formula & space group & system & functional & acceptor transition level of the dopant relative to the valence-band maximum [eV] & distance of the deepest charge transition level from the closer band edge [eV] \\
\hline
CaSnO3 & Pnma & Na on Ca's site & r²SCAN, against HSE06's band edges & 1.11 & 1.11 \\